Computed values

CeClTe [P4/nmm] by HSE -> conventional cell volume (6 atoms) 165.3 Å³
LiVPO5 [Aem2] by PET-OMat-S+D3(BJ) (machine-learned potential) -> conventional cell volume 351.0 Å³, number of formula units Z 4
B2NAs [P-4m2] by GGA-PBEsol -> conventional cell volume 37.83 Å³, number of atoms in the cell 4
Al$_{9}$Pt$_{3}$Sr [R32] by r²SCAN -> conventional cell volume (hexagonal axes, Z = 6) 1411 Å³